DFT results

We ran MACE-MPA-0 (machine-learned potential) on ScNiO₃ [R3c] and found that its single-crystal elastic constant C11 is 114.2 GPa, its single-crystal elastic constant C12 is 289.0 GPa, its single-crystal elastic constant C13 is 90.76 GPa, its single-crystal elastic constant C33 is 148.6 GPa and its single-crystal elastic constant C44 is -25.33 GPa. We ran SevenNet-0 (machine-learned potential) on CoAl₈ [I4/mmm] and found that its single-crystal elastic constant C11 is 81.34 GPa, its single-crystal elastic constant C12 is 90.71 GPa, its single-crystal elastic constant C13 is 65.71 GPa, its single-crystal elastic constant C33 is 117.9 GPa and its single-crystal elastic constant C44 is 5.94 GPa. We ran PET-MAD-S 1.6 (machine-learned potential) on AuVO₃ [R3̄] (remark: doubtful: the cell is unstable against strain in DFT) and found that its single-crystal elastic constant C11 is 199.8 GPa, its single-crystal elastic constant C12 is 118.0 GPa, its single-crystal elastic constant C13 is 103.1 GPa, its single-crystal elastic constant C33 is 238.6 GPa and its single-crystal elastic constant C44 is -16.83 GPa.